DFT results

According to r²SCAN, Sr2Ge (Fm-3m, cubic) has an energy of formation of -0.64 eV per atom.